DFT results

crystal  space group  system  functional  calculated VBM–CBM gap [eV]
rhombohedral PaOI₂  R3m  -  HSE06  1.50
SrSnS2  R-3m  on the lattice of SrPbS2  evGW0@r²SCAN  2.17
(110) cubic Al₂NiPt surface  Fm3̄m  slab thickness = 10.5 Å  HSE06  0.00
monoclinic SnCdSi₂O₇  C2  -  M08-SO  7.75